crystal	symmetry	case	experiment	theory	remark	result
La2IrPd3Ga4	P-4m2	-	-	r²SCAN	-	La 5d projected DOS at the Fermi level (states/eV per La atom) 0.89; La 4f projected DOS at the Fermi level (states/eV per La atom) 0.10; Ir 5d projected DOS at the Fermi level (states/eV per Ir atom) 0.58; Pd 4d projected DOS at the Fermi level (states/eV per Pd atom) 0.25; Ga 4s projected DOS at the Fermi level (states/eV per Ga atom) 0.051; Ga 4p projected DOS at the Fermi level (states/eV per Ga atom) 0.61
YFeRhGe2	I-4m2	-	-	r²SCAN	-	electric field gradient Vzz at Y -2.86 ×10²¹ V/m²; EFG asymmetry parameter η at the Y site 0.31; electric field gradient Vzz at Fe 1.68 ×10²¹ V/m²; EFG asymmetry parameter η at the Fe site 0.23; electric field gradient Vzz at Rh -1.63 ×10²¹ V/m²; EFG asymmetry parameter η at the Rh site 0.92
clinopyroxene CaZnGe2O6	C2/c	-	-	r²SCAN	-	mh at 18° to [100] 2.3 m_0; hole effective mass at 18° from the normal to the ab plane 8.6 m_0; hole eff. mass (b direction) 9.7 m_0
Cd3ZnS4	P-43m	S on Zn's site	-	HSE06	-	(2+/1+) defect level above the top of the valence band 0.17 eV; (2+/1+) defect level below the bottom of the conduction band 2.16 eV; (1+/0) defect level above the top of the valence band 0.89 eV; (1+/0) defect level below the bottom of the conduction band 1.44 eV; (0/1-) defect level above the top of the valence band 1.77 eV; (0/1-) defect level below the bottom of the conduction band 0.57 eV
KNa2O(OH)	I4mm	Mg on Na's site	-	HSE06	-	(1+/0) defect level above the top of the valence band 3.80 eV; (1+/0) defect level below the bottom of the conduction band 0.04 eV
tetragonal La-Ag-In compound LaAgIn5	#123	(001) surface plane, 2 In termination above Ag	-	r²SCAN	-	vacuum work function 4.24 eV
monoclinic AgSi2BO6	#15	for T = 300 K	-	r²SCAN	-	frequency below which phonons contribute 50% of κL in 100 nm grains 196 cm-1; frequency below which phonons contribute 90% of κL in 100 nm grains 447 cm-1
Ba2GeS3F2	Pnma	-	-	r²SCAN	-	energy separation ΔE to the next valence band 0.00 eV
Y3Cu6Sn5	Immm	-	-	r²SCAN	-	small-sphere absorption in water over the 400–700 nm range 14 μm²/μm³; small-sphere absorption in water over the 700–1350 nm range 4.3 μm²/μm³
Tl7Sb2	Im-3m	-	-	r²SCAN+rVV10	-	Tl 6s electron count per atom (filled states) 1.6; Tl 6s-band center vs. EF (occupied states) -5.69 eV; Tl 6p electron count per atom (filled states) 1.4; Tl 6p-band center vs. EF (occupied states) -3.91 eV; Sb 5s electron count per atom (filled states) 1.6; Sb 5s-band center vs. EF (occupied states) -8.68 eV
orthorhombic Fe-Ga-Al compound FeGaAl	#47	(011) surface plane, a half-occupied layer of Fe termination above GaAl	-	r²SCAN	-	vacuum work function 3.92 eV
cubic Ba2BiScO6 (barium bismuth scandium oxide)	#225	-	-	r²SCAN	-	elastic constant C11 259 GPa; elastic constant C12 77.1 GPa; elastic constant C44 87.0 GPa
Ca2CuN2	I4/mmm	-	-	r²SCAN	-	μ_0M_s 0.15 T; electron spin polarisation at εF -80 %
Cu2ZnSnSe4	I-42m	V on Sn's site, in the growth that favours it most	-	r²SCAN with HSE06 band edges	-	defect formation enthalpy with the Fermi energy at midgap 1.21 eV
tetragonal Mg-Rh-Zn compound Mg2RhZn6	#136	-	-	r²SCAN	-	electric field gradient Vzz at Mg 0.66 ×10²¹ V/m²; EFG asymmetry parameter η at the Mg site 0.63; absolute value of eQV_zz/h at the magnesium nucleus 3.18 MHz; position of the highest-frequency peak in the magnesium NQR spectrum 0.893 MHz
melt-quenched amorphous In0.93Zn0.07O1.465	-	-	-	r²SCAN+rVV10	a learned potential made the glass	minimum thermal conductivity at 300 K (Cahill-Pohl model) 0.86 W/(m K); Cahill–Pohl κ_min in the high-temperature limit 0.96 W/(m K); longitudinal wave velocity 4.88 km/s; shear wave velocity 2.41 km/s
Sc2CdS4 thiospinel	-	geometry optimized with r2SCAN	optical gap = 2.3 eV (spinel, optical absorption)	an optimally tuned hybrid with spin-orbit coupling	-	calculated Eg (direct) 2.41 eV
triclinic MnSb4O12	#1	-	-	r²SCAN+U	-	conduction-band effective mass 5.30 m_0
tetragonal Nb-Ni compound Nb2Ni	#140	-	-	r²SCAN	metallic, and in good metals electrons carry most of the heat	electron thermal conductivity ke at 300 K (WF law) 13 W/(m K); Pugh's ratio B/G 3.08; speed of sound (longitudinal) 5.78 km/s; transverse elastic wave velocity vt 2.75 km/s; Debye sound velocity vD 3.10 km/s; θ_Debye 369 K; minimum lattice thermal conductivity κ_min 1.0 W/(m K)
monoclinic Mn-Ni compound MnNi2	#12	-	-	r²SCAN with spin–orbit coupling	-	spin contribution to the magnetization 1.68 T
CuInTiS3	P21/m	-	-	HSE06	-	calculated VBM–CBM gap 0.54 eV
tetragonal SnZn2GeN4	#82	-	-	PET-MAD-S 1.6 (machine-learned potential)	-	minimum optical phonon frequency ω_min at the Γ point (imaginary modes negative) 161.3 cm-1
orthorhombic Cd2MgSe2S	#36	-	-	r²SCAN+rVV10 and r²SCAN	-	frequency of the strongest IR mode 278 cm-1; integrated intensity of the strongest infrared absorption band 309 km/mol; infrared intensity sum 1446 km/mol; max. polar LO freq. 373 cm-1
FeTiTe2	Pmna	-	-	r²SCAN+rVV10	-	total magnetic moment per atom 0.00 μ_B/atom
quartz (silicon(IV) oxide)	#154	Pb dopant on a Si site (Pb_{Si}), growth conditions most conducive to defect formation	-	r²SCAN with HSE06 band edges	-	defect formation enthalpy with the Fermi energy at midgap 2.92 eV
cubic distrontium germanide (Sr2Ge)	#225	-	-	r²SCAN	-	enthalpy of formation -0.64 eV per atom
hexagonal Zr5PtSb3 (zirconium platinum antimonide)	#193	-	-	r²SCAN	-	reflectance at 450 nm 42 %; reflectance at 550 nm 50 %; reflectance at 633 nm 54 %; reflectance at 650 nm 55 %
Sr3FeRhO6	R-3c	at 600 K	-	r²SCAN+U	-	percentage ratio of third-order to harmonic forces under classical thermal sampling 21; percentage contribution of four-phonon processes to the scattering of heat-carrying phonons 11; percent of lattice heat conduction due to interband phonon tunneling 23
triclinic Ca4TiN4 (calcium titanium nitride)	#2	for T = 300 K	-	r²SCAN	-	phonon frequency at which cumulative κ_lat reaches 50% of the total 71 cm-1; phonon frequency at which cumulative κ_lat reaches 90% of the total 231 cm-1
monoclinic Co-Pd-Au compound CoPd3Au	#8	-	-	r²SCAN	-	enthalpy of formation -0.02 eV per atom
trigonal Ce2PH2Cl	#164	-	-	r²SCAN	-	total magnetic moment per atom 0.33 μ_B/atom
cubic BaSnO3	Pm-3m	start: r²SCAN	band gap = 3.1 eV (perovskite)	GW (G₀W₀@r²SCAN)	-	calculated VBM–CBM gap 2.97 eV